{"formula": "Cd2BiCl", "sg": "R3m", "xc": "PET-OMAD-S (machine-learned potential)", "volume [Å^3/atom]": 34.0}
{"formula": "NiPd4Cu5", "sg": "P4/mmm", "xc": "DFT (r2SCAN)", "real part of the dielectric function at 633 nm": -9.8, "Im(ε) at 633 nm": 19}
{"formula": "Hf3PtSe8", "sg": "P-3m1", "case": "+1.6% biaxial strain in the (0001) plane", "xc": "rVV10", "frequency of the lowest Γ-point optical mode (negative values denote imaginary frequencies) [1/cm]": 15.68}
{"formula": "ErAcPdSe3", "sg": "P21/m", "xc": "r2SCAN+rVV10", "electron DOS mass m_de [m0]": 0.69, "effective density of states in the conduction band at room temperature [per cm³]": 1.5e+19, "E_CB2 − E_CB1 [eV]": 0.27, "hole mass [m0]": 0.74, "density of states effective mass of holes [m0]": 0.90, "effective density of states for holes at room temperature [per cm³]": 2.2e+19}
{"formula": "Cu6CoGeS8", "sg": "F-43m", "xc": "DFT (r2SCAN)", "volume dependence of the magnetic moment, ∂ln m/∂ln V": 1.60, "incompressibility K [GPa]": 86.8}
{"formula": "InGaNSb", "sg": "P3m1", "xc": "SevenNet-l3i5 (machine-learned potential)", "enthalpy of formation [eV per atom]": 0.12}
{"formula": "wurtzite CdSe", "sg": "P63mc", "case": "(21-30) surface, ending in CdSe over CdSe", "xc": "r2SCAN+rVV10", "specific surface energy [J m⁻²]": 0.44}
{"formula": "Ca2Au4ZnSn3", "sg": "P-4m2", "xc": "DFT (r2SCAN)", "N(E_F) [per eV per atom]": 0.39}